{"compound": "CaZnPb", "space_group": "P63mc", "method": "DFT (r2SCAN)", "cell volume (6 atoms) [Å³]": 148.6, "volume per atom [Å³]": 24.76}
{"compound": "titanium trisulfide", "space_group": "Cmcm", "method": "DFT (LDA)", "conventional cell volume (16 atoms) [Å³]": 279.1}
{"compound": "RuPt", "space_group": "P4/mmm", "method": "DFT (LDA)", "cell volume V (2 atoms) [Å³]": 27.77, "volume per atom [Å³]": 13.88}
{"compound": "Ta2VOs", "space_group": "Fm-3m", "method": "DFT (r2SCAN)", "unit cell volume [Å³]": 251.2, "number of atoms in the cell": 16}
{"compound": "AgNi(SO4)2", "space_group": "P-1", "method": "DFT (r2SCAN)", "conventional cell volume [Å³]": 144.7, "number of atoms in the cell": 12}
{"compound": "CuAuBe2", "space_group": "Fm-3m", "method": "DFT (r2SCAN)", "conventional cell volume [Å³]": 178.9, "number of atoms in the cell": 16, "volume per atom [Å³]": 11.18}
{"compound": "SiSSe", "space_group": "C2/m", "method": "rev-vdW-DF2", "conventional cell volume [Å³]": 312.6, "number of atoms in the cell": 12}
{"compound": "ZnPbPAs", "space_group": "I212121", "method": "DFT (LDA)", "cell volume V [Å³]": 394.9, "number of formula units Z": 4}
{"compound": "Zn4InAl5S12", "space_group": "P1", "method": "hybrid DFT (HSE06)", "unit cell volume [Å³]": 478.5, "number of formula units Z": 1}
{"compound": "Cs2HfCl6", "space_group": "Fm-3m", "method": "SG4", "cell volume V (36 atoms) [Å³]": 1159}
{"compound": "potassium hypomanganate", "space_group": "I-42m", "method": "DFT (r2SCAN)", "cell volume [Å³]": 293.0, "number of formula units Z": 2}
{"compound": "Zn3SeS2", "space_group": "Imm2", "method": "PET-OMAD-S+D3(BJ) (machine-learned potential)", "unit-cell volume (Z = 2) [Å³]": 235.4, "volume per atom [Å³]": 19.61}
{"compound": "C12H26N6O8", "space_group": "P-1", "method": "r²SCAN+rVV10", "volume of the unit cell (Z = 1) [Å³]": 406.1}
{"compound": "CuTlSe2", "space_group": "I-42d", "method": "MACE-MPA-0 (machine-learned potential)", "unit-cell volume [Å³]": 425.4, "number of atoms in the cell": 16}
{"compound": "Ca3MgPd4", "space_group": "P4/mmm", "method": "DFT (r2SCAN)", "cell volume V (8 atoms) [Å³]": 160.2, "volume per atom [Å³]": 20.03}
{"compound": "ullmannite-type NiSbSe", "method": "DFT (r2SCAN)", "conventional cell volume [Å³]": 227.2, "number of formula units Z": 4, "volume per atom [Å³]": 18.93}